Computed values

tetragonal Yb$_2$ScInO [No. 123] by GGA-PBEsol -> bulk modulus B$_0$ 81 GPa
Fe4Ag5 [I4/mmm] by r²SCAN -> minimum optical phonon frequency ω$_{min}$ at the Γ point (imaginary modes negative) 66.78 cm⁻¹
SrCr4Se8 [R-3m], at 300 K by r²SCAN+rVV10 (remark: metallic, and in good metals electrons carry most of the heat; the lattice part leaves out scattering by electrons, so may be too high) -> κ$_L$ along a 3.4 W/(m K), LTC along the b-axis 3.4 W/(m K), LTC along the c-axis 1.0 W/(m K)
tetragonal ordered In$_{0.5}$Ga$_{0.5}$Sn$_3$ [No. 123] by r²SCAN -> unscreened Drude ħω_p 9.09 eV, lowest unscreened intraband plasma energy over electric-field directions 8.97 eV, energy of the lowest plasmon mode 13.03 eV, plasmonic figure of merit −ε′/ε″ at 633 nm 1.3, solar-weighted absorptance of an optically thick sample 12 %, daylight transmission at 10 nm thickness 10 %
rhombohedral HgSn$_4$S$_5$ [No. 166], constrained to the PbSn$_4$S$_5$ lattice by r²SCAN -> minimum optical phonon frequency ω$_{min}$ at the Γ point (imaginary modes negative) -81.90 cm⁻¹
tetragonal Nb$_2$CrRh$_9$ [No. 123] by r²SCAN -> nearest-neighbour bond length d(Cr–Rh) 2.69 angstrom, shortest Rh–Rh bond length 2.69 angstrom, nearest-neighbour bond length d(Nb–Rh) 2.72 angstrom
CsNaSe2 [Pmc21] by HSE -> computed band-gap energy 2.04 eV
hexagonal CsPb(CO$_3$)F (cesium lead fluorocarbonate) [No. 187] by r²SCAN -> electron effective mass m* 0.65 m_e
orthorhombic CaZrSe$_3$ (calcium zirconium selenide) [No. 62] by HSE -> computed band-gap energy 0.86 eV
rhombohedral Sr$_{12}$RhAu$_6$ [No. 148] by r²SCAN -> N(E$_F$) 0.47 per eV per atom
Mn4P3 [C2/m] by GGA-PBEsol (remark: doubtful: the run may have ended in a false, metastable or unconverged electronic or spin state) -> net spin moment 0.76 Bohr magnetons per atom
cubic perovskite BaRuO3 [Pm-3m] by r²SCAN -> mean phonon frequency ⟨ω⟩ for Ba atoms 115 cm⁻¹, mean phonon frequency ⟨ω⟩ for Ru atoms 229 cm⁻¹, mean phonon frequency ⟨ω⟩ for O atoms 350 cm⁻¹
monoclinic FeTa$_2$Te$_6$ [No. 12] by r²SCAN+rVV10 -> heat of formation -0.31 eV per atom
monoclinic Hg$_2$PaF$_7$ [No. 9] by r²SCAN+rVV10 -> nearest-neighbour bond length d(Pa–F) 2.10 angstrom, nearest-neighbour bond length d(Hg–F) 2.16 angstrom
orthorhombic V$_{14}$WAl [No. 65] by r²SCAN -> bulk modulus B$_0$ 151 GPa
ScCo2AlC [Cmcm] by r²SCAN -> zz component of the C electric-field-gradient tensor in its principal axis system -2.92 ×10²¹ V/m², C-site field-gradient asymmetry parameter 0.35